Calculated properties

formula, space group, functional, energy separation to the next valence band of the same spin [eV]
CoGa2F9, C2/m, r2SCAN+U, 0.38
RbCr3Se3, #176, DFT (r2SCAN), 0.03